Simulation summary

According to LAK, ordered VSi₀.₅Ge₀.₅ (P2₁) (remark: doubtful: it includes the strain energy of another functional's geometry) has an alloy formation enthalpy from the P213 parent compounds VGe and VSi of 10.39 meV/atom.